Computed values

* K2Li2GeO4 [P-1]: r²SCAN O 2p orbital occupancy per atom 5.2, occupied O 2p band center relative to the valence band maximum -1.43 eV
* tetragonal ScZrMoO6 [P42nm, No. 102], for T = 300 K: r²SCAN+U median mean free path Λ of thermal energy carriers 12 nm, median v_g (heat carriers) 3.7 km s⁻¹, median phonon scattering time for heat-carrying modes 3.1 ps
* rhombohedral Tl3AsSe3 (thallium arsenic selenide) [R3m, No. 160], (11-23) face: r²SCAN+rVV10 (remark: perhaps lowered by a distortion) surface energy 0.24 J/m2
* monoclinic KCu4AsS4 [P21, No. 4]: r²SCAN shifted to the HSE06 gap refractive index in the long-wavelength limit 2.66, optical dielectric constant 7.08, optical constant n at 589 nm 2.98, birefringence in the long-wavelength limit 0.195, Δn at 589 nm 0.259, direct-transition absorption onset at α = 1 × 10⁴ cm⁻¹ 2.35 eV
* triclinic AcBN2 [P-1, No. 2]: r²SCAN avg. Bader charge (Ac) 2.10 e, avg. Bader charge (B) 2.20 e, avg. Bader charge (N) -2.15 e
* ThFe5 [P6/mmm], (10-11) surface, ending in half a plane of Fe over Fe and ThFe2: r²SCAN direction-averaged surface stress (tensile positive) 0.9 N/m
* orthorhombic BaPd2Ga3 [Cmcm, No. 63]: r²SCAN B_0 85 GPa
* orthorhombic SrIrB [Cmce, No. 64]: r²SCAN interband imaginary permittivity ε″ at 3 eV 8.1, interband imaginary permittivity ε″ at 5 eV 4.6